{"formula": "Ni₇B₃", "sg": "P6₃mc", "xc": "DFT (r2SCAN)", "total spin moment [μB per formula unit]": 0.00}
{"formula": "PrEuTiO₄", "sg": "Cc", "xc": "r2SCAN+U", "remark": "4f moments left out", "total spin moment [μB per formula unit]": 8.00}
{"formula": "YMn₄Si₂", "sg": "P4₂/mnm", "xc": "DFT (r2SCAN)", "total spin moment [μB per formula unit]": 0.00}
{"formula": "KFeTiF₆", "sg": "Imma", "xc": "PBE+U", "remark": "another spin order may be lower", "total spin moment [μB per formula unit]": 5.00}
{"formula": "chalcopyrite ZnSiAs₂", "xc": "r2SCANh", "total spin moment [μB per formula unit]": 0.00}
{"formula": "SbO2F", "sg": "Pnnm", "xc": "r2SCAN+rVV10", "total spin moment [μB per formula unit]": 0.00}
{"formula": "Zn₂(AsO₄)(OH)", "sg": "Pnnm", "xc": "DFT (r2SCAN)", "total spin moment [μB per formula unit]": 0.00}
{"formula": "L12 PrPt3", "sg": "Pm-3m", "xc": "WC", "remark": "other calculations of this phase find no net moment", "total spin moment [μB per formula unit]": 1.47}
{"formula": "Fe₃Si", "sg": "Fm3̄m", "xc": "DFT (PBE)", "total spin moment [μB per formula unit]": 4.99}
{"formula": "SrBeO₂", "sg": "Cmce", "xc": "DFT (r2SCAN)", "total spin moment [μB per formula unit]": 0.00}
{"formula": "TiIn", "sg": "P4/mmm", "xc": "DFT (r2SCAN)", "total spin moment [μB per formula unit]": 0.00}
{"formula": "LiCuSnSe₃", "sg": "Cm", "xc": "hybrid DFT (HSE06)", "total spin moment [μB per formula unit]": 0.00}
{"formula": "Nb₈Mn₅Fe₃", "sg": "Pm3̄m", "xc": "BLYP", "remark": "another spin order may be lower", "total spin moment [μB per formula unit]": 2.73}
{"formula": "K3TlNbO3F3", "sg": "R3c", "xc": "r2SCAN+rVV10", "total spin moment [μB per formula unit]": 0.00}
{"formula": "Ni4SiGeO8", "sg": "F-43m", "xc": "DFT (r2SCAN)", "remark": "doubtful; another spin order may be lower", "total spin moment [μB per formula unit]": 8.00}
{"formula": "Fe₄Ni₅", "sg": "I4/m", "xc": "DFT (r2SCAN)", "remark": "another spin order may be lower", "total spin moment [μB per formula unit]": 14.82}